Calculated properties

| Compound | Theory | Result |
|---|---|---|
| InOCl on SiH | HSE06 with r2SCAN's spin-orbit shift | calculated band gap of SiH 2.91 eV; calculated band gap of InOCl 4.25 eV |
| 2D heterostructure PtSe2/WSi2N4 | HSE06 with r2SCAN's spin-orbit shift | calculated band gap of WSi2N4 2.73 eV; calculated band gap of PtSe2 1.74 eV |
| SnSe2 on BiBrTe | HSE06 with r2SCAN's spin-orbit shift | calculated band gap of BiBrTe 1.41 eV; calculated band gap of SnSe2 1.45 eV |
| 2D heterostructure MoTeS/HfS2 | HSE06 with r2SCAN's spin-orbit shift | calculated band gap of HfS2 2.007 eV; calculated band gap of MoTeS 1.490 eV |
| 2D heterostructure MoTeSe/GeSe | HSE06 with r2SCAN's spin-orbit shift | calculated band gap of GeSe 1.819 eV; calculated band gap of MoTeSe 1.592 eV |